Calculated properties

At the r²SCAN level, Ta3AuN [Cmcm] shows a minimum tantalum–nitrogen bond distance d_min of 2.11 Å and a minimum tantalum–gold bond distance d_min of 2.82 Å.
According to r2SCAN+rVV10, Rb2AgRhBr6 [P-3m1] has a minimum rhodium–bromine bond distance d_min of 2.52 Å, a minimum silver–bromine bond distance d_min of 2.81 Å and a minimum rubidium–bromine bond distance d_min of 3.59 Å.
According to r²SCAN, HfTiCAs [P-3m1] has a minimum titanium–carbon bond distance d_min of 2.23 Å, a minimum hafnium–carbon bond distance d_min of 2.30 Å and a minimum titanium–arsenic bond distance d_min of 2.59 Å.
At the r2SCAN+rVV10 level, TlAuBr3 [Cmc2_1] shows a minimum gold–bromine bond distance d_min of 2.45 Å and a minimum thallium–bromine bond distance d_min of 3.36 Å.
According to r²SCAN, Ba2Ir2Ga5 [P4/mmm] has a minimum iridium–gallium bond distance d_min of 2.33 Å and a minimum barium–gallium bond distance d_min of 3.36 Å.
At the r²SCAN level, Na2AgPbF6 [R3] shows a minimum sodium–fluorine bond distance d_min of 2.26 Å, a minimum lead–fluorine bond distance d_min of 2.30 Å and a minimum silver–fluorine bond distance d_min of 2.33 Å.
According to r²SCAN, Na3ErTm2S6 [C2/m] has a minimum thulium–sulfur bond distance d_min of 2.71 Å, a minimum erbium–sulfur bond distance d_min of 2.72 Å and a minimum sodium–sulfur bond distance d_min of 2.89 Å.
According to r2SCAN+U, Ba4SrMo3O12 [Immm] has a minimum molybdenum–oxygen bond distance d_min of 1.85 Å, a minimum strontium–oxygen bond distance d_min of 2.28 Å and a minimum barium–oxygen bond distance d_min of 2.96 Å.
According to r²SCAN, Zr3Zn3C [Fd-3m] has a minimum zirconium–carbon bond distance d_min of 2.30 Å and a d_NN(Zn–Zn) of 2.61 Å.
According to r²SCAN, V4ZnC2S [P-6m2] has a minimum vanadium–carbon bond distance d_min of 2.00 Å, a minimum vanadium–sulfur bond distance d_min of 2.38 Å and a minimum vanadium–zinc bond distance d_min of 2.74 Å.
According to r2SCAN+U, AgBiCuO4 [Imma] has a minimum copper–oxygen bond distance d_min of 1.99 Å, a minimum bismuth–oxygen bond distance d_min of 2.15 Å and a minimum silver–oxygen bond distance d_min of 2.25 Å.
According to r²SCAN, Ba2NiPdN [P4/mmm] has a minimum nickel–nitrogen bond distance d_min of 1.76 Å, a minimum barium–nitrogen bond distance d_min of 2.85 Å and a minimum barium–palladium bond distance d_min of 3.35 Å.
According to r2SCAN+rVV10, ordered In2.5Ga0.5Bi [Pbam] has a minimum indium–gallium bond distance d_min of 3.05 Å, a minimum gallium–bismuth bond distance d_min of 3.10 Å and a d_NN(In–In) of 3.25 Å.
At the r²SCAN level, Zn3Ga [P2_1/m] shows a minimum zinc–gallium bond distance d_min of 2.49 Å and a d_NN(Zn–Zn) of 2.49 Å.
At the r2SCAN+U+rVV10 level, V3O7 [Pmmn] shows a minimum vanadium–oxygen bond distance d_min of 1.58 Å.
According to r2SCAN+U, BiFeO3 [C2/c] has a minimum iron–oxygen bond distance d_min of 1.98 Å and a minimum bismuth–oxygen bond distance d_min of 2.21 Å.